First-principles data

Ti5Si3 on Si(110) by r2SCAN with HSE06 band edges → barrier height ΦBn 0.316 eV, barrier height ΦBp 0.803 eV
intermetallic Ba3Ag4Au4 in Immm, orthorhombic by DFT (r2SCAN) → formation energy per atom -0.51 eV/atom